When PtAu5 (C2/m) is calculated with r2SCAN, the mean Pt-site bond distance (CN = 12) is 2.880 Å.